hybrid DFT (HSE06) run on K2NiPuO6 (No. 139) finished: theoretical minimum direct energy gap = 1.28 eV
DFT (r2SCAN) run on CrAu5 (No. 12) finished: formation energy per atom = -0.05 eV/atom
hybrid DFT (HSE06) run on NbC (Cmcm), on the lattice of NbB finished: theoretical band gap = 0.00 eV [measured: unstrained NbC (phase not stated): band gap 0 eV (a metal, no gap)]
r²SCAN+rVV10 run on HgZn3Te4 (No. 215) finished: V/N = 29.7 Å3/atom
r²SCAN + SOC run on palmierite-type Ba3Nb2O8 (R-3m), electrons finished: Seebeck coefficient α for a doping density of 1e+18/cm³ at 600 K = -670 uV/K, Seebeck coefficient α for a doping density of 1e+19/cm³ at 600 K = -474 uV/K, Seebeck coefficient α for a doping density of 1e+20/cm³ at 600 K = -299 uV/K, Seebeck coefficient α for a doping density of 1e+21/cm³ at 600 K = -155 uV/K
r²SCAN+U run on NaUI4Cl2 (No. 5) finished: average phonon frequency of the Na atoms = 110 1/cm, average phonon frequency of the U atoms = 107 1/cm, average phonon frequency of the I atoms = 69 1/cm, average phonon frequency of the Cl atoms = 137 1/cm
DFT (r2SCAN) run on BaSrCu2Sn4 (No. 38) finished: unscreened Drude ħω_p = 4.13 eV, minimum unscreened ħω_p over polarizations = 2.38 eV, lowest plasmon energy = 11.69 eV, solar absorptance of an opaque sample = 46 %, fraction of daylight transmitted by a 10-nm-thick film = 30 %, width of the hyperbolic region = 0.00 eV
rSCAN run on RhPdZn2 (No. 123) (remark: doubtful) finished: avg. Fermi velocity vF = 8.123 10⁵ m/s
PET-OMAD-S+D3(BJ) (machine-learned potential) run on SbAsTe3 (C2/m) finished: bulk modulus K = 51 GPa
DFT (r2SCAN) run on La6C2NCl3 (No. 12) finished: first-neighbor distance r(La–N) = 2.59 Å, first-neighbor distance r(La–C) = 2.62 Å, first-neighbor distance r(La–Cl) = 3.14 Å
DFT (r2SCAN) run on Ca3AgSn2 (No. 62) finished: electric field gradient (EFG) Vzz at silver nuclei = 10.4 ×10²¹ V/m², asymmetry parameter of the electric field gradient at Ag = 0.09
DFT (PBEsol) run on BaZnOPo (No. 186) finished: lowest zone-centre optic mode frequency (negative when imaginary) = 31.95 1/cm